First-principles data

Within r²SCAN+rVV10, a GdNbO₄(110)/CdTe(110) stack is found to have a work of interfacial separation of 0.45 J/m^2, a shortest film–substrate distance of 2.31 angstrom and an interface dipole potential step ΔV of -1.20 eV.
Within r²SCAN+rVV10, an Ag(111)/TeO₂(101) stack (remark: this method failed a lab check: work of separation) is found to have a work of interfacial separation of 0.608 J/m^2.
a CuTe(001)/TiC(100) stack was studied in r²SCAN+rVV10, where its work of interfacial separation equals 0.506 J/m^2, its shortest film–substrate distance equals 3.08 angstrom and its contact potential difference Φ(CuTe) − Φ(TiC) equals -0.0720 eV.
an Y₃TaO₇(110)/cubic GeTe(111) stack was studied in r²SCAN+rVV10, where its work of interfacial separation equals 0.66 J/m^2, its shortest film–substrate distance equals 1.91 angstrom and its interface dipole potential step ΔV equals -1.03 eV.
Within r²SCAN+rVV10, I-42d CuGaSe2(110) on I-42d ZnGeP2(110) is found to have a work of interfacial separation of 1.58 J/m^2, a shortest film–substrate distance of 2.20 angstrom and an interface dipole potential step ΔV of -0.122 eV.
a ZrGe₂(021)/Pt(111) stack was studied in r²SCAN+rVV10, where its work of interfacial separation equals 3.50 J/m^2, its shortest film–substrate distance equals 2.35 angstrom and its contact potential difference Φ(ZrGe₂) − Φ(Pt) equals -1.19 eV.
Sn(100)/TaN-terminated ε-Fe2N-type Ta₂N(1̄21̄1) was studied in r²SCAN+rVV10, where its work of separation (WoS) equals 2.33 J/m^2, its wetting angle θ equals 0 ° and its interlayer distance at the interface equals 2.34 angstrom.
Within r²SCAN+rVV10, a Li(110)/CuTe(001) stack is found to have a work of interfacial separation of 1.31 J/m^2, a shortest film–substrate distance of 2.67 angstrom and a contact potential difference Φ(Li) − Φ(CuTe) of -1.36 eV.
Fm-3m TiN(100) on R-3m CuCrO2(1-102) was studied in r²SCAN+rVV10 (remark: this method failed a lab check: work of separation), where its work of interfacial separation equals 2.17 J/m^2.
a monoclinic MoO₂(101̄)/GeSb₂Te₄(0001) stack was studied in r²SCAN+rVV10 (remark: this method failed a lab check: work of separation), where its work of interfacial separation equals 0.28 J/m^2.
Within r²SCAN+rVV10, a MgAg(100)/SrN₂O₆(100) stack (remark: this method failed a lab check: work of separation) is found to have a work of interfacial separation of 2.64 J/m^2.
Within r²SCAN+rVV10, a hexagonal NbN(101̄1)/Cs₂S₃(010) stack (remark: this method failed a lab check: work of separation) is found to have a work of interfacial separation of 1.66 J/m^2.
Within r²SCAN+rVV10, a LaRu₂(110)/cubic ZnS(110) stack (remark: this method failed a lab check: work of separation) is found to have a work of interfacial separation of 1.90 J/m^2.
a ScSi(111)/Cu₂ZnGeS₄(001) stack was studied in r²SCAN+rVV10 (remark: this method failed a lab check: work of separation), where its work of interfacial separation equals 1.11 J/m^2.
a cubic ZrO₂(110)/BeTe(110) stack was studied in r²SCAN+rVV10, where its work of interfacial separation equals 0.79 J/m^2, its shortest film–substrate distance equals 1.48 angstrom and its interface dipole potential step ΔV equals -0.88 eV.
a Cr₅B₃(112)/Cr₂AlC(0001) stack was studied in r²SCAN+rVV10, where its work of interfacial separation equals 5.70 J/m^2, its shortest film–substrate distance equals 2.00 angstrom and its contact potential difference Φ(Cr₅B₃) − Φ(Cr₂AlC) equals 0.289 eV.